Calculated properties

compound & symmetry & theory & density of states at the Fermi level [per eV per atom] \\
\hline
tetragonal Sc₁₂IrIn₃ & P4/mmm & r2SCAN & 0.78 \\
Ag2Au9Ge & P4/mmm & r2SCAN & 0.34 \\
Ba3Mg3Sn8 & Immm & r2SCAN & 0.36 \\
orthorhombic Sc₃AsP & Pmmn & r2SCAN & 0.54 \\
tetragonal SrPt₂Ga₂ & P4/nmm & r2SCAN & 0.48 \\
orthorhombic Ca₃Ga₁₁ & Immm & r2SCAN & 0.33 \\
monoclinic ordered PtIn₀.₅Ga₀.₅ & P2₁/m & r2SCAN & 0.24 \\
HfMoSn & I4mm & r2SCAN & 0.13 \\
Ca2IrZn & R3m & r2SCAN+rVV10 & 0.65 \\
orthorhombic Au₃Al & Immm & r2SCAN & 0.22 \\
cubic YScAg₂ & Fm3̄m & r2SCAN & 0.67 \\
TaNbIrPd & Pmmm & r2SCAN & 0.71 \\
monoclinic Pd₂Au₂Zn & C2/m & r2SCAN & 0.30 \\
cubic CaLaIn₂ & Fm3̄m & r2SCAN & 0.61 \\
V4Rh4Pt5 & I4/m & r2SCAN & 0.73 \\
monoclinic FeNiPt & Cm & r2SCAN & 0.70 \\
orthorhombic FeGeAsO & Pmc2₁ & r2SCAN & 0.27 \\
orthorhombic La₅PtAg₂ & Pbam & r2SCAN & 1.12 \\
trigonal Zr₂O & P3̄m1 & r2SCAN & 0.28 \\
orthorhombic Ce₃Mg₂Pt₃Ga & Amm2 & r2SCAN & 1.27 \\
tetragonal CoAuZn₅ & P4/mmm & r2SCAN & 0.36 \\
K4Ag3Br10 & I4/mmm & r2SCAN+rVV10 & 0.29 \\
tetragonal Ta₃Nb₂Fe₂ & I4/mmm & r2SCAN & 0.67 \\
cubic LaPd₃O₄ & Pm3̄n & r2SCAN & 0.39 \\
orthorhombic W₃Rh₂Ir₃ & Immm & r2SCAN & 0.55 \\
tetragonal La₂TiPd₃Sb₄ & P4̄m2 & r2SCAN & 0.38 \\
hexagonal CeRhPb & P6̄2m & r2SCAN & 1.63 \\
NiAs-type TiAs & - & r2SCAN & 0.80 \\
Mg3Rh2Cd3 & P-62m & r2SCAN & 0.39 \\
tetragonal SrAg₂SnGe & I4mm & r2SCAN & 0.30 \\
monoclinic PtAg₂Au₄ & C2/m & r2SCAN & 0.30 \\
NbRhGa2 & P4/mmm & r2SCAN & 0.39 \\